First-principles data

| formula | space group | case | theory | remark | result |
|---|---|---|---|---|---|
| RhSrGe3 | I4mm | - | r²SCAN | - | elongation of the equilibrium crystal habit 1.12; flatness of the equilibrium crystal shape 1; surface area fraction of the dominant form on the equilibrium crystal shape 37.7 %; average surface energy γ_avg of the Wulff particle 0.96 J m⁻²; E_f of a 5 nm nanoparticle -0.451 eV/atom; ECS sphericity 0.95 |
| V2TaTiO6 | R3 | - | MACE-MPA-0 (machine-learned potential) | - | lowest zone-center optical phonon frequency (negative if imaginary) 132.1 cm⁻¹ |
| HfZnBa2S5 | Cmc21 | 300 K | r2SCAN+rVV10 | - | median free path ℓ of the phonons that carry heat 26 nm; median speed of heat-carrying phonons 2.0 km s⁻¹; median phonon lifetime (heat-carrying modes) 12 ps |
| L21 TiCo2Ge | - | - | r²SCAN | - | density ρ 8.10 g/cm^3; energy relative to competing phases -50 meV atom⁻¹; cohesive energy (E_coh) 5.01 eV/atom; Fermi-level density of states 0.20 per eV per atom |
| Ta2CrMn8Al | Cm | - | r²SCAN | - | C11 201 GPa; C12 10.4 GPa; C13 36.1 GPa; C22 198 GPa; C23 17.3 GPa; C33 232 GPa |
| Cu3Ag3P2S8 | P1 | As dopant on a S site (As_{S}), 1a site (0.86, 0.82, 0.28), most favorable growth conditions for the defect | r2SCAN with HSE06 band edges | further charges may be stable | formation energy (E_F = E_g/2) 0.89 eV |
| Y6P2SbAs3 | Cm | - | PET-OMat-S (machine-learned potential) | - | V/N 24.9 Å³/atom |
| TiGe2O6 | C2/c | - | GGA-PBEsol | - | G 48 GPa; Young's modulus (Y) 122 GPa |
| ScTe(11-20) surface | P63/mmc | 10.2 Å thick film | LDA | doubtful: it includes the strain energy of another functional's geometry | γ_surf 0.89 J m⁻² |
| Zn3Au2Hf | P6/mmm | - | r²SCAN | - | L* (CIELAB colour) 76; a* 2; CIELAB b* (+ yellow, − blue) 4; C*_ab 5 |
| Ta4FeNi | P4/mcc | - | r²SCAN | - | worst-axis ρ_0λ 16.1 ×10⁻¹⁶ Ω m²; transport spin polarisation 24 % |
| C16H14BrNO2 | P21 | - | r2SCAN+rVV10 | - | N 2p orbital occupancy per atom 3.6; band center ε_2p − E_VBM of occupied N states -3.09 eV; Br 4p orbital occupancy per atom 5.0; band center ε_4p − E_VBM of occupied Br states -1.85 eV |
| ZnTiHfC | R3m | - | r²SCAN | - | electric field gradient V_zz at C 0.23 ×10²¹ V/m²; asymmetry parameter of the electric field gradient at C 0.00 |
| Sn2HfF8 | C2/m | electrons | r2SCAN + spin-orbit coupling | - | absolute Seebeck coefficient S(T = 900 K) at doping level N = 1e+18 cm⁻³ -746 uV/K; absolute Seebeck coefficient S(T = 900 K) at doping level N = 1e+19 cm⁻³ -548 uV/K; absolute Seebeck coefficient S(T = 900 K) at doping level N = 1e+20 cm⁻³ -350 uV/K; absolute Seebeck coefficient S(T = 900 K) at doping level N = 1e+21 cm⁻³ -152 uV/K |
| AuY2Se | R-3m | temperature: 300 | r²SCAN | - | four-phonon scattering fraction for heat-carrying modes at 300 K from the Boltzmann transport equation with r2SCAN 7.0 %; MFP below which phonons contribute 50% of κ_lat at 300 K (r²SCAN, BTE) 29.8 nm |
| TlCs2As | Amm2 | - | r2SCAN+rVV10 | - | m_e*[010] 0.46 m_e; effective electron mass in the a direction 0.73 m_e; effective electron mass in the c direction 3.7 m_e |
| chalcopyrite CuBSe2 | - | - | r2SCAN + spin-orbit coupling | - | depth of the split-off band below the valence-band maximum 0.17 eV; SOC-induced valence-band spin splitting 30 meV; α (VB spin splitting) 0.49 eV Å; conduction-band spin splitting 0.00 meV |
| Ag8TeSe6 | Pmn21 | - | HSE | - | theoretical smallest direct band-gap energy E_g,dir 1.03 eV; theoretical band gap with SOC 0.26 eV; theoretical smallest direct gap including spin–orbit coupling (SOC) 0.97 eV |
| AlAgO2 | Pna21 | - | GGA-PBEsol | - | lowest zone-center optical phonon frequency (negative if imaginary) 46.23 cm⁻¹ |
| Sc2C | P-3m1 | - | optPBE-vdW | - | lowest zone-center optical phonon frequency (negative if imaginary) 198.7 cm⁻¹ |
| FeAgBaF7 | Cc | - | r2SCAN+U | - | compression modulus 45 GPa |
| FeCoMg14O16 | P4/mmm | - | r2SCAN+U | - | rms vibrational amplitude of oxygen in the c direction at 298 K 0.064 Å; √⟨u_⊥c²⟩ of O at 298 K 0.064 Å |
| Ni7Ge8 | P2/m | - | r²SCAN | - | compression modulus 147 GPa |
| RbKCd2Cl4Br2 | I4/mmm | - | GGA-PBEsol | - | theoretical energy band gap 1.31 eV |
| hexagonal La2O3 | P-3m1 | Ge dopant on a La site complexed with a H interstitial defect (Ge_{La}–H_{i}) | PBE0 | the host may rearrange around Ge_La–H_i(0) | ε(+2/0) − E_v 3.59 eV |
| ZnBeS2 | R3m | at 600 K | r²SCAN | - | third- to second-order force ratio F_3/F_2 in percent at classical thermal displacements 25; percent 4-phonon contribution to τ⁻¹ of heat-carrying phonons 13; percentage contribution of tunneling to thermal conductivity 1 |
| tetragonal SrO2 (001) covered by cubic LaTe (100) | - | - | r2SCAN+rVV10 | - | shortest nearest-neighbor distance across the interface 2.11 Å; interface dipole potential -0.13 eV |
| C14 Mg2Y(0001) surface | P63/mmc | terminated by 3 Mg over Y | r²SCAN | - | work function 3.84 eV |
| Rh6MoNb | P4/mmm | - | r²SCAN | - | worst-axis ρ_0λ 11.0 ×10⁻¹⁶ Ω m² |
| Os3W | P-6m2 | - | r²SCAN | - | density ρ 21.61 g/cm^3; cohesive energy (E_coh) 8.01 eV/atom; Fermi-level density of states 0.771 per eV per atom |
| GaNb5Sb2 | I4/mcm | - | r²SCAN | - | compression modulus 174 GPa |
| AlGa5Ca6 | Cmmm | - | r²SCAN | - | reflectance trough wavelength 490 nm; minimum reflectance of the dip 47 % |